Calculated properties

crystal & symmetry & system & theory & remark & result & experimental value \\
\hline
LaCo2SbAs & P4/nmm & - & r2SCAN+SOC & - & spin part of the magnetisation 0.17 T & - \\
Al3P2As & C222 & - & HSE06 & - & calculated VBM–CBM gap 2.0 eV & - \\
HfMnZn17 & R3m & - & r²SCAN & - & ⟨V_Bader⟩(Hf) 16.7 Å³; ⟨V_Bader⟩(Mn) 15.6 Å³; ⟨V_Bader⟩(Zn) 14.6 Å³ & - \\
La2PdGa7 & P-4m2 & - & r²SCAN & - & 5d orbital population per La atom (occupied states) 2.1; lanthanum 5d band centre (filled states only, Fermi level at zero) -2.55 eV; 4f orbital population per La atom (occupied states) 0.2; lanthanum 4f band centre (filled states only, Fermi level at zero) -1.69 eV; 4d orbital population per Pd atom (occupied states) 9.3; palladium 4d band centre (filled states only, Fermi level at zero) -3.22 eV & - \\
β-Ga2O3 & C2/m & Al on Ga's site next to N on O's site & HSE06 & Al_Ga–N_O(+5) may not be converged; the host may rearrange around Al_Ga–N_O(+5) & μ_spin(q = +5) 0 Bohr magnetons & - \\
hexagonal La2O3 & P-3m1 & Au on the La site & r2SCAN with HSE06 band edges & further charges may be stable & (4−/2−) thermodynamic transition level above the valence band edge 4.17 eV; (4−/2−) thermodynamic transition level below the conduction band edge 1.11 eV & - \\
Zr3GeO8 & C2/m & - & DD-r2SCANH & - & calculated VBM–CBM gap 4.7 eV & - \\
chalcopyrite AgGaS2 & I-42d & +3% biaxial (110) strain at constant perpendicular cell length & HSE06 & - & mean distance to the closest neighbouring atom 2.394 Å; shortest Ag–neighbor distance in the first coordination shell 2.612 Å; longest Ag bond length in the first coordination shell 2.656 Å & - \\
SrRu2C2 & Fddd & - & r²SCAN & - & minimum ruthenium–carbon bond distance d_min 2.04 Å; minimum strontium–carbon bond distance d_min 2.96 Å & - \\
Ba3GaN3 & P21/c & - & r²SCAN & - & crystallographic density Dx 6.22 g/cc; cohesion energy 3.97 eV per atom & - \\
Ti6VRh5 & Cmmm & - & r²SCAN & - & modulus of rigidity 59.3 GPa; Young modulus 162 GPa; Poisson ratio (ν) 0.36; crystallographic density Dx 8.07 g/cc; incompressibility K 198 GPa; universal anisotropy index A^U 0.23 & - \\
a-Ge31Sb33Te36 & - & - & r2SCAN+rVV10 & a learned potential made the glass; this method failed its lab check; its conductivities tend to be low & κAF at 100 K 0.152 W/mK; κAF at 150 K 0.158 W/mK; κAF at 200 K 0.161 W/mK; κAF at 250 K 0.162 W/mK; κAF at 400 K 0.163 W/mK; κAF at 500 K 0.164 W/mK & - \\
C22H24N4NiO8 & P-1 & - & r2SCAN+rVV10 & - & volume 9 A^3/atom & - \\
Li3Y3Pd2PtSi3 & Cc & - & LDA & doubtful: it includes the strain energy of another functional's geometry & E_form -0.8 eV per atom & - \\
ordered Zr0.75Ti0.25S2 & R-3m & electrons & r2SCAN+SOC & The undoped crystal's own electrons and holes change the coefficient by 10 μV/K or more up to 10¹⁸ per cm³ at 600 K and up to 10¹⁹ at 900 K, and the second set's often at heavier doping and lower temperature too. Those values hang on the gap, and on giving electrons and holes the same relaxation time. r2SCAN usually makes a gap too narrow. HSE06 gives these bands a gap of 1.28 eV & peak thermoelectric power factor per relaxation time at 300 K 13 ×10¹⁰ W/(m K² s); peak thermoelectric power factor per relaxation time at 600 K 39 ×10¹⁰ W/(m K² s); peak thermoelectric power factor per relaxation time at 900 K 60 ×10¹⁰ W/(m K² s) & - \\
TaW4Ge2Si8 & I4/mmm & - & HSE06 & - & N(E) within ~0.4 eV of EF 0.132 states/eV per atom & - \\
LaMgGe2 & Pnma & - & r²SCAN & - & avg. Bader charge (La) 1.38 e; avg. Bader charge (Mg) 1.50 e; avg. Bader charge (Ge) -1.44 e & - \\
interface between a-Ta0.7Dy0.3O2.2 and GaN & - & - & r2SCAN with hybrid band edges & a learned potential made the glass; 4f levels left out & hole tunneling barrier 1.133 eV & - \\
Dy3Ir3Ga8 & Immm & - & r²SCAN & - & elastic stiffness constant C44 60.7 GPa; elastic stiffness constant C55 85.7 GPa; elastic stiffness constant C66 54.4 GPa & - \\
MnInZrTe3 & Cmcm & - & r2SCAN+rVV10 & - & unsigned quadrupole coupling constant (QCC) of In 38.8 MHz; max. NQR freq. (In) 6.43 MHz; main component Vzz of the EFG tensor at Zr -1.79 ×10²¹ V/m²; Zr quadrupolar asymmetry parameter ηQ 0.01; unsigned quadrupole coupling constant (QCC) of Zr 7.60 MHz; max. NQR freq. (Zr) 2.28 MHz & - \\
C12H8Cl2N2Pb & C2/c & - & r2SCAN+rVV10 & - & E_form -0.2 eV per atom & - \\
ordered Sr0.5Ca0.5SnTe2 & P2/m & electrons & r2SCAN+SOC & - & maximum power factor per unit relaxation time (PF/τ) for Seebeck magnitudes ≥ 100 μV/K at 300 K 3.7 ×10¹⁰ W/(m K² s); maximum power factor per unit relaxation time (PF/τ) for Seebeck magnitudes ≥ 100 μV/K at 600 K 29 ×10¹⁰ W/(m K² s) & - \\
CoNiGeSi3 & R3m & uniaxial strain ∥ [0001]: +1.6% & PBEsol & - & N(E) within ~0.2 eV of EF 0.199 states/eV per atom; E(ε) − E(0) 2.100 meV atom⁻¹; σ_uniaxial (tensile > 0) 3.412 GPa & - \\
a-(In2O3)0.19(ZnO)0.345(SnO2)0.333(ZrO2)0.131 & - & - & r2SCAN+rVV10 & a learned potential made the glass & dens. 6.392 g/cc; Young modulus 119.010 GPa; average cation coordination number 5.476; average bond length d_avg 2.090 Å; formation energy per atom (E_form) -1.964 eV per atom & - \\
SrPt5Ge3 & Cmcm & - & r²SCAN & - & volume-normalised absorption cross-section of a small spherical particle in water over 400–700 nm 17 μm²/μm³; volume-normalised absorption cross-section of a small spherical particle in water over 700–1350 nm 5.6 μm²/μm³ & - \\
Hf10Ga6N & P-31m & - & r²SCAN & - & ⟨V_Bader⟩(Hf) 16.1 Å³; ⟨V_Bader⟩(Ga) 22.6 Å³; ⟨V_Bader⟩(N) 12.5 Å³ & - \\
Al7BN8 & Cm & Cr on the Al site, 4b site (0.34, 0.24, 0.17) & r2SCAN with HSE06 band edges & - & 0–0 transition energy for hole capture starting from charge state 0 2.59 eV; mean energy of the phonons coupled to hole capture by a centre of charge 0 77 meV; emission peak energy for radiative hole capture in charge state 0 1.74 eV & - \\
SnSiN2 & Ima2 & - & r²SCAN & - & calculated Eg (direct) 1.876 eV & - \\
CrSbF4 & Pmn21 & - & r2SCAN+U & - & paramagnetic Curie temperature θp -117 K & - \\
rock-salt CaSe & Fm-3m & cell and ions relaxed in r2SCAN+rVV10 & B3LYP & - & calculated direct band gap 4.46 eV & smallest direct gap 4.9 eV (NaCl structure, 2 K, at X) \\
YRh2Sb2 & P4/nmm & - & r²SCAN & - & real permittivity ε′ at 633 nm -1.3; ε″(633 nm) 13 & - \\
SnSeS & C2/m & - & r2SCAN+rVV10 & - & electron effective mass m* 0.37 mₑ & - \\